Calculated properties

Crystal; Symmetry; Theory; Electron effective mass [m_e]
Zr₂BrCl₅; #38; r²SCAN+rVV10; 2.70
Sr₂Sc₂O₅; #12; r²SCAN; 0.93